Within r2SCAN, double perovskite Ba2ScNbO6 is found to have a cell volume of 559.1 Å³ and a number of atoms in the cell of 40.
Within r2SCAN, Hf3CoBi in P21/m is found to have a unit cell volume (10 atoms) of 207.6 Å³ and a volume per atom of 20.76 Å³.
Within SCAN+rVV10, HfZr2S6 in C2/m is found to have a volume of the conventional unit cell of 401.5 Å³, a number of atoms in the cell of 18 and a volume per atom of 22.31 Å³.
K2PtSe2 in Cmc21 was studied in r2SCAN, where its unit-cell volume (Z = 4) equals 557.3 Å³.
Ti4CO in P2/m was studied in LDA, where its volume of the conventional unit cell equals 72.20 Å³, its number of atoms in the cell equals 6 and its volume per atom equals 12.03 Å³.
Within r2SCAN, D024 HfPd3 in P63/mmc is found to have a cell volume (16 atoms) of 252.4 Å³.
RbCdBiBr6 in P312 was studied in PBEsol, where its volume of the unit cell equals 341.1 Å³ and its number of formula units Z equals 1.
Within vdW-DF-C09, Sc3Pt2Zn in P4/mmm is found to have a cell volume V (Z = 1) of 104.0 Å³.
RuWP2 in P63/mmc was studied in PET-OMat-S (machine-learned potential), where its unit cell volume (Z = 2) equals 115.4 Å³.
Within r2SCAN, cubic calcium metagermanate perovskite is found to have a cell volume V (5 atoms) of 52.01 Å³ and a volume per atom of 10.40 Å³.
Within PBEsol+D3, BaMgSb in I4/mmm is found to have a cell volume (12 atoms) of 370.9 Å³ and a volume per atom of 30.91 Å³.
Within r²SCAN+D3, MgB4 in Pnma is found to have a cell volume of 175.4 Å³ and a number of formula units Z of 4.
Cu2Au2Zn7 in C2/m was studied in r2SCAN, where its unit cell volume (22 atoms) equals 317.9 Å³.
Within r²SCAN+rVV10, NiTiF6 in R-3 is found to have a unit cell volume (hexagonal axes) of 284.6 Å³, a number of atoms in the cell of 24 and a volume per atom of 11.86 Å³.
La4IrCu2Si3HCl in R3m was studied in r2SCAN, where its volume of the conventional unit cell (hexagonal axes) equals 755.6 Å³ and its number of atoms in the cell equals 36.
Within LDA, B2 YCu is found to have a unit cell volume of 38.62 Å³, a number of formula units Z of 1 and a volume per atom of 19.31 Å³.
Mg3GaSn2 in C2/c was studied in r2SCAN, where its cell volume equals 528.2 Å³, its number of formula units Z equals 4 and its volume per atom equals 22.01 Å³.
RhSbTeO6 in P21/c was studied in r²SCAN+rVV10, where its unit cell volume (Z = 4) equals 441.0 Å³ and its volume per atom equals 12.25 Å³.
Within PBEsol, CsRb5Cl2Br4 in C2/m is found to have a conventional cell volume (Z = 2) of 944.2 Å³ and a volume per atom of 39.34 Å³.
Within PBEsol, Ti3W3C5 in Cm is found to have a cell volume of 238.0 Å³ and a number of formula units Z of 2.
In3GaNP2As in Pm was studied in r2SCAN, where its unit-cell volume (Z = 1) equals 175.8 Å³.
Within SCAN, KSr2AsBr2 in P-6m2 is found to have a volume of the unit cell of 203.9 Å³ and a number of atoms in the cell of 6.
C15 CaPt2 in Fd-3m was studied in vdW-DF2, where its unit-cell volume equals 501.4 Å³ and its number of atoms in the cell equals 24.
Within r2SCAN, NiPtAs in P-62m is found to have a cell volume V of 130.1 Å³, a number of formula units Z of 3 and a volume per atom of 14.46 Å³.